First-principles data

| crystal | symmetry | theory | result |
|---|---|---|---|
| Mg4NiRh | Cmmm | PET-OMat-S (machine-learned potential) | cell volume 203.8 Å³; number of atoms in the cell 12 |
| Na2YBiS4 | C2 | r2SCAN+rVV10 | cell volume 359.7 Å³; number of formula units Z 2 |
| TaSnTe4 | P3m1 | PBE+D3(BJ) | cell volume (Z = 1) 171.0 Å³ |
| V2ZrN | Cmmm | HSE06 | cell volume 105.0 Å³; number of formula units Z 2 |
| Mg2GaSn | Amm2 | r2SCAN+rVV10 | cell volume 179.1 Å³; number of formula units Z 2 |
| La4SnTe3 | Cmmm | r2SCAN | cell volume (Z = 2) 558.4 Å³ |
| lutetium disilicide | I41/amd | r2SCAN+D3(BJ) | cell volume (Z = 4) 214.5 Å³; volume per atom 17.87 Å³ |
| SrTiP2O8 | C2/c | PBEsol | cell volume 626.4 Å³; number of formula units Z 4; volume per atom 13.05 Å³ |
| AuAlCl4 | C2/m | PBE+D3(BJ) | cell volume 277.4 Å³; number of atoms in the cell 12 |
| ZnAlSbTe | Pmn21 | r2SCAN | cell volume (Z = 2) 232.2 Å³ |
| NaPBr4 | Cmcm | PBE+D3(BJ) | cell volume 786.4 Å³; number of atoms in the cell 24; volume per atom 32.77 Å³ |
| Mg3Ir2 | I4/mmm | PBEsol | cell volume (Z = 2) 155.9 Å³ |
| K2NiF4-type Sr2CrO4 | - | MACE-MPA-0 (machine-learned potential) | cell volume (14 atoms) 189.1 Å³ |
| Ag2CuGeS4 | I-4 | r2SCAN | cell volume (16 atoms) 332.0 Å³; volume per atom 20.75 Å³ |
| tungsten mononitride | P63mc | r2SCAN+SOC | cell volume 46.69 Å³; number of formula units Z 2; volume per atom 11.67 Å³ |
| Rb12Na5MoBi5Cl | Amm2 | r2SCAN+rVV10 | cell volume (Z = 2) 2083 Å³ |
| ordered GeS0.5Se0.5 | R-3m | TPSS | cell volume (hexagonal axes) 246.2 Å³; number of atoms in the cell 12 |
| Hf2ZrAg | P4/mmm | PET-MAD-S 1.6 (machine-learned potential) | cell volume (Z = 1) 84.64 Å³ |
| ordered GaSb0.25As0.75 | Pm | r2SCAN | cell volume (8 atoms) 193.8 Å³; volume per atom 24.22 Å³ |
| Fe3Ni | Pm-3m | r2SCAN | cell volume 185.9 Å³; number of formula units Z 4 |
| LiRh | P-6m2 | HSE06 | cell volume 25.81 Å³; number of atoms in the cell 2; volume per atom 12.90 Å³ |
| Co7(TeO3)4Br6 | C2/c | r2SCAN+U | cell volume (Z = 4) 2175 Å³ |
| tantalum digermanide | Fddd | PBEsol | cell volume 382.7 Å³; number of formula units Z 8 |
| HgZnTe2 | P3m1 | Stillinger-Weber (force field) | cell volume 247.1 Å³; number of formula units Z 2 |
| BaSr2Mg | P4mm | r2SCAN | cell volume (4 atoms) 197.2 Å³ |
| rhombohedral perovskite praseodymium aluminate | - | HSEsol | cell volume (hexagonal axes) 314.1 Å³; number of formula units Z 6 |
| MnZrF6·5H2O | C2 | r2SCAN+U+rVV10 | cell volume (92 atoms) 848.2 Å³; volume per atom 9.220 Å³ |
| Zr6ON2 | Pnnm | r2SCAN | cell volume (18 atoms) 288.4 Å³; volume per atom 16.02 Å³ |
| Mg2CdZn2S5 | I-4m2 | HSE06 | cell volume (20 atoms) 441.8 Å³ |
| Sc2Pd6B | R-3m | r2SCAN | cell volume (hexagonal axes) 404.5 Å³; number of formula units Z 3 |
| ScInAlN3 | I4mm | LDA | cell volume 126.7 Å³; number of formula units Z 2 |
| Ca3Mg3Sb4 | R3m | r2SCAN | cell volume (hexagonal axes, Z = 3) 887.1 Å³; volume per atom 29.57 Å³ |